Formula & Symmetry & System & experiment & Functional & Remark & Result \\
\hline
LaY2Sn & P4/mmm & - & - & DFT (r2SCAN) & - & unsigned on-site spin magnetic moment (La, w/ SOC) 0.28 Bohr magnetons; unsigned on-site spin magnetic moment (Y, w/ SOC) 0.36 Bohr magnetons; total spin moment (SOC included) 1.57 μB per formula unit \\
Y2IrAl & P21/m & - & - & DFT (r2SCAN) & - & stiffness coefficient c46 5.1 GPa \\
epsilon-Zn(OH)2 & - & - & - & DFT (r2SCAN) & - & stiffness coefficient c11 58.7 GPa; stiffness coefficient c12 31.9 GPa; stiffness coefficient c13 35.0 GPa; stiffness coefficient c22 73.5 GPa; stiffness coefficient c23 41.6 GPa; stiffness coefficient c33 66.4 GPa \\
TaPd2Pt & I4/mmm & - & - & DFT (r2SCAN) & - & ε1 at 633 nm 21; absorptive part ε2 of the complex permittivity for 633 nm light 23 \\
cubic nickel monoaluminide (110)/rhombohedral Ag3AsSe3(11-20) & - & - & - & r2SCAN+rVV10 with HSE06 band edges & this method failed a lab check: a barrier's change between two metals on one substrate & electron barrier height 0.944 eV; hole barrier height 0.403 eV \\
V2CoRh & P4/mmm & - & - & DFT (r2SCAN) & - & CIELAB lightness L* 84; redness (a*) 1; b* coordinate in CIELAB colour space 0.00; chroma C* 1 \\
Al5GaSi6P6 & Cm & - & - & DFT (r2SCAN) & - & calculated bandgap energy 1.38 eV \\
La2O2Te & P63/mmc & - & - & DFT (r2SCAN) & - & La–O nearest-neighbor distance 2.39 Å; La–Te nearest-neighbor distance 3.33 Å \\
AgAlO2 & Pna21 & -3.6% biaxial strain in the (001) plane & unstrained AgAlO2 (orthorhombic β, Pna21): band gap 2.95 eV & hybrid DFT (HSE06) & - & calculated bandgap energy 2.49 eV \\
AlB2-type HfB2 & P6/mmm & -1.5% strain applied along the [11-20] axis & - & DFT (PBEsol) & - & lowest zone-center optical phonon frequency (negative if imaginary) 448.0 1/cm \\
alpha-GaTe & - & F_{Te}, most favourable growth environment for this defect, position 4i, (x, y, z) = (0.04, 0, 0.33) & - & r2SCAN+rVV10 with HSE06 band edges & - & defect formation energy at the valence band maximum (q = +1) 1.15 eV; defect formation energy at the valence band maximum (q = 0) 1.91 eV; defect formation energy at the valence band maximum (q = -1) 2.38 eV; defect formation energy at the valence band maximum (q = -2) 4.21 eV; defect formation energy at the valence band maximum (q = -3) 5.38 eV \\
Heusler Pd2HfSn & Fm-3m & neutral Sn vacancy, Sn-rich & - & DFT (r2SCAN) & - & defect formation energy (no ionic relaxation) 2.58 eV; variation of the total magnetic moment 0.0 Bohr magnetons \\
Ti5Zn2Al & I4/mmm & - & - & hybrid DFT (HSE06) & - & incompressibility 117 GPa \\
Sr3Au8In3 & C2/m & - & - & DFT (r2SCAN) & - & stiffness coefficient c44 27.8 GPa; stiffness coefficient c55 19.9 GPa; stiffness coefficient c66 21.1 GPa; stiffness coefficient c15 -8.1 GPa; stiffness coefficient c25 -1.8 GPa; stiffness coefficient c35 -4.6 GPa \\
clinopyroxene ZnSiO3 & C2/c & (110) surface, ending in O over Zn, from the bulk band edges & - & DFT (r2SCAN) & - & E_vac − E_VBM 8.30 eV \\
Cs2LaPu3O12 & C2/m & - & - & DFT (r2SCAN) & - & electron band mass 3.20 m_e \\